Nb6FeNi in Pm-3 by DFT-r2SCAN -> field gradient Vzz (Nb) 13.2 ×10²¹ V/m², field gradient's asymmetry (Nb) 0.23, quadrupole coupling size (Nb) 102 MHz, highest NQR line (Nb) 17.0 MHz, field gradient Vzz (Fe) 0.00 ×10²¹ V/m², field gradient Vzz (Ni) 0.00 ×10²¹ V/m²
K3TaSeTe3 in R3m, under uniaxial strain of +0.5% in the [0001] direction by GLLB-SC -> computed band gap 2.42 eV
AgGaTe2(101) [I-42d] covered by MgGeN2(010) [Pna2_1] by r2SCAN+rVV10 -> work of separation 0.66 J/m², shortest distance across 2.15 Å, interface dipole -0.46 eV
CaFe2O4-type BaLa2O4 by DFT-r2SCAN -> electrons per atom (filled shells, O 2p) 4.9, band centre from the valence band top (filled shells, O 2p) -1.12 eV